{"compound": "CuAu-I AlGaAs2", "method": "PET-OMat-S (machine-learned potential)", "cell volume V [Å³]": 94.70, "number of formula units Z": 1, "volume per atom [Å³]": 23.67}
{"compound": "Ni3(SeO3)3·H2O", "space_group": "P-1", "method": "r²SCAN+U", "cell volume V (36 atoms) [Å³]": 442.4, "volume per atom [Å³]": 12.29}
{"compound": "RuIr2S4", "space_group": "C2/m", "method": "r2SCAN", "cell volume V [Å³]": 227.5, "number of atoms in the cell": 14}
{"compound": "B3Al2N3P2", "space_group": "R3m", "method": "HISS", "cell volume V (hexagonal axes) [Å³]": 300.6, "number of formula units Z": 3, "volume per atom [Å³]": 10.02}